Within r²SCAN, HfIrSi [Pnma] is found to have a formation energy of -1.16 eV per atom.

Within r2SCAN+rVV10, Pb2PuI6 [C2/m] is found to have a formation energy of -0.94 eV per atom.

MgHg2Te3 [Cmc21] was studied in r2SCAN+rVV10, where its formation energy equals -0.43 eV per atom.

Within HSE06, Na2ZnO2 [P21/c] is found to have a formation energy of -1.41 eV per atom. Experiment gives Na2ZnO2 (phase not stated) a formation enthalpy of -1.63 eV/atom (298 K).